Simulation summary

crystal & space group & theory & result \\
\hline
Rb$_3$NdTb$_2$Se$_6$ & #12 & r2SCAN+rVV10 & unit-cell volume (Z = 2) 741.8 Å³; volume per atom 30.91 Å³ \\
Au$_2$CuInSn & #156 & r2SCAN & unit-cell volume (5 atoms) 99.66 Å³ \\
Rb$_2$Co$_3$Ga$_{13}$ & #51 & r2SCAN+rVV10 & unit-cell volume (Z = 2) 666.7 Å³ \\
Ga$_3$AlN$_3$Sb & #160 & PBEsol & unit-cell volume (hexagonal axes) 352.0 Å³; number of atoms in the cell 24 \\
BaHgPa2O7 & I-4m2 & r2SCAN & unit-cell volume (Z = 2) 384.3 Å³ \\
Ra$_2$BaBr$_6$ & #189 & r2SCAN+rVV10 & unit-cell volume (Z = 1) 313.7 Å³ \\
LiNbO$_2$ & #194 & PET-MAD-S 1.6 (machine-learned potential) & unit-cell volume (8 atoms) 76.49 Å³; volume per atom 9.561 Å³ \\
LiBaGaP$_2$ & #119 & PBEsol & unit-cell volume 205.0 Å³; number of atoms in the cell 10 \\
EuAs2O6 & P-31m & r2SCAN & unit-cell volume (9 atoms) 111.8 Å³ \\
NaCaTiTaO$_6$ & #4 & r2SCAN & unit-cell volume (Z = 2) 229.2 Å³; volume per atom 11.46 Å³ \\
fcc Pt & - & revTPSS & unit-cell volume 60.06 Å³; number of atoms in the cell 4 \\
SrPd$_2$As$_2$ & #69 & LDA & unit-cell volume (20 atoms) 378.7 Å³ \\
In3Al2N3P2 & R3m & PET-OMat-S (machine-learned potential) & unit-cell volume (hexagonal axes, 30 atoms) 524.9 Å³ \\
In4GaP4Bi & Imm2 & GFN1-xTB (tight binding) & unit-cell volume (20 atoms) 560.2 Å³; volume per atom 28.01 Å³ \\
Fe$_7$Co & #229 & r2SCAN & unit-cell volume (16 atoms) 184.6 Å³ \\
Y$_3$ReO$_8$ & #63 & MACE-MPA-0 (machine-learned potential) & unit-cell volume 607.2 Å³; number of atoms in the cell 48; volume per atom 12.65 Å³ \\